Computed values

hexagonal Mn<sub>3</sub>Fe<sub>3</sub>SiP<sub>2</sub> (P-62m, no. 189) was studied in DFT-r2SCAN, where its magnetic moment per formula unit equals 13.71 μB.